Computed values

ordered MoS1.25Se0.75 (space group #6) | BEEF-vdW (remark: doubtful: it relaxed to a cell whose proportions differ from the given one's by over 8%) | conventional cell volume 256.1 Å³ | number of atoms in the cell 12 | volume per atom 21.34 Å³
Bi2AsS2 (space group #12) | rev-vdW-DF2 | conventional cell volume 516.6 Å³ | number of formula units Z 4
Ru2MnGe (space group Fm-3m) | GGA-PBE | conventional cell volume 216.3 Å³ | number of formula units Z 4
AgSbTe (space group #12) | r2SCAN meta-GGA | conventional cell volume 354.6 Å³ | number of atoms in the cell 12
K2CuNbS4 (space group Fddd) | r2SCAN meta-GGA | conventional cell volume (Z = 8) 1697 Å³
TiPtPd (space group #129) | HSE12s | conventional cell volume 91.70 Å³ | number of formula units Z 2 | volume per atom 15.28 Å³
LuMg3Rh4 (space group #166) | r2SCAN meta-GGA | conventional cell volume (hexagonal axes, 24 atoms) 377.0 Å³
V3Cr3Ge2 (space group #155) | r2SCAN meta-GGA | conventional cell volume (hexagonal axes, 24 atoms) 297.9 Å³ | volume per atom 12.41 Å³
La2CoTiS5 (space group #36) | r2SCAN+rVV10 | conventional cell volume 729.0 Å³ | number of atoms in the cell 36
Mg6Ir2Au (space group #164) | HSE06 hybrid DFT | conventional cell volume 152.2 Å³ | number of atoms in the cell 9
TaWC2 (space group #123) | PET-OMat-S (machine-learned potential) | conventional cell volume 43.46 Å³ | number of formula units Z 1
L12 MgAg3 | r2SCAN meta-GGA | conventional cell volume 69.88 Å³ | number of atoms in the cell 4
MgB2ZrO6 (space group #148) | GGA-PBE | conventional cell volume (hexagonal axes) 304.9 Å³ | number of atoms in the cell 30
BaN2 (space group #15) | GGA-PBEsol | conventional cell volume (12 atoms) 213.0 Å³ | volume per atom 17.75 Å³
InBN2 (space group P3m1) | PET-OMat-S (machine-learned potential) | conventional cell volume 85.94 Å³ | number of formula units Z 2
PtPdGeSi (space group #31) | r2SCAN+rVV10 | conventional cell volume (8 atoms) 123.7 Å³
La2PdPtGa4Al8 (space group I4/mmm) | r2SCAN meta-GGA | conventional cell volume 604.2 Å³ | number of atoms in the cell 32
NbAl (space group #198) | GGA-PBEsol | conventional cell volume 135.9 Å³ | number of formula units Z 4
Y12Ga7Si (space group #140) | r2SCAN meta-GGA | conventional cell volume (Z = 4) 2002 Å³ | volume per atom 25.03 Å³
SrMnO3 (space group #140) | GGA-PBEsol | conventional cell volume (20 atoms) 214.9 Å³
Ta2WRh (space group #123) | r2SCAN meta-GGA | conventional cell volume (Z = 1) 65.32 Å³ | volume per atom 16.33 Å³
CdSbO3 (space group #146) | r2SCAN meta-GGA | conventional cell volume (hexagonal axes) 405.6 Å³ | number of formula units Z 6 | volume per atom 13.52 Å³
Ge (space group #63) | GFN1-xTB (tight binding) | conventional cell volume 194.7 Å³ | number of atoms in the cell 8
CdMg4SSe4 (space group I-4m2) | PET-OMat-S (machine-learned potential) | conventional cell volume 533.8 Å³ | number of atoms in the cell 20
Ba2Cu3ScO6 (space group #123) | r2SCAN meta-GGA | conventional cell volume (Z = 1) 170.4 Å³ | volume per atom 14.20 Å³
Pb2OS (space group #12) | r2SCAN+rVV10 | conventional cell volume (16 atoms) 384.6 Å³ | volume per atom 24.04 Å³
BaSrCuAsO (space group #6) | r2SCAN meta-GGA | conventional cell volume (10 atoms) 228.8 Å³
Pb2HgSn3Se6 (space group C2/m) | BLYP | conventional cell volume 798.8 Å³ | number of formula units Z 2
Li2EuGeS4 (space group #121) | r2SCAN meta-GGA | conventional cell volume 328.3 Å³ | number of formula units Z 2 | volume per atom 20.52 Å³
Mg2CoSe3 (space group #44) | r2SCAN+U | conventional cell volume (156 atoms) 3306 Å³
ZrSnS3 (space group Pnma) | rev-vdW-DF2 | conventional cell volume 475.6 Å³ | number of formula units Z 4 | volume per atom 23.78 Å³
Cd2Si2PSbAs2 (space group C2) | HISS+SOC | conventional cell volume (16 atoms) 388.4 Å³ | volume per atom 24.27 Å³